Simulation summary

BaGa2Se4 (space group Cccm), biaxially strained by +2.25% in the (010) plane by DFT (r2SCAN) -> longest distance from Ba to its first shell of neighbours 3.446 Å, strain normal to the (010) plane -1.580 %